DFT results

orthorhombic Ni11Zn2O13 (nickel zinc oxide) (Immm, orthorhombic) | r2SCAN meta-GGA (remark: other calculations of this phase find no net moment) | total spin moment: 2.00 μB per formula unit
tetragonal Li2MgThS4 (lithium magnesium thorium sulfide) (I-42m, tetragonal) | r2SCAN meta-GGA | total spin moment: 0.00 μB per formula unit
tetragonal Ni-Pd-Cu compound Ni4Pd4Cu (I4/mmm, tetragonal) | r2SCAN meta-GGA (remark: the magnetic order is undecided) | total spin moment: 0.00 μB per formula unit
tetragonal MgFeO2 (magnesium iron oxide) (I4_1/amd, tetragonal) | HSE06 hybrid DFT (remark: other calculations of this phase find no net moment) | total spin moment: 4.0 μB per formula unit
monoclinic Sc2O2Te (C2/c, monoclinic) | r2SCAN+rVV10 | total spin moment: 0.00 μB per formula unit
tetragonal Na2ThOs4Si2P2 (P4/nmm, tetragonal) | r2SCAN meta-GGA (remark: the magnetic order is undecided) | total spin moment: 0.36 μB per formula unit
cubic Bi3Ga5O12 (bismuth gallium oxide) (Ia-3d, cubic) | r2SCAN+rVV10 | total spin moment: 0.00 μB per formula unit
cubic BiP7 (bismuth phosphide) (P2_13, cubic) | HSE06 hybrid DFT | total spin moment: 0.00 μB per formula unit
cubic Y4Si3 (yttrium silicide) (I-43d, cubic) | r2SCAN+rVV10 | total spin moment: 0.00 μB per formula unit
tetragonal Li2Ag2IrO4 (lithium silver iridium oxide) (P4_2/m, tetragonal) | r2SCAN meta-GGA | total spin moment: 0.00 μB per formula unit
orthorhombic Nd-Rh-Pb compound Nd2Rh3Pb5 (Cmc2_1, orthorhombic) | r2SCAN meta-GGA (remark: 4f moments left out) | total spin moment: 0.00 μB per formula unit
NiFeCo (I4mm) | DFT (PBE) | total spin moment: 4.95 μB per formula unit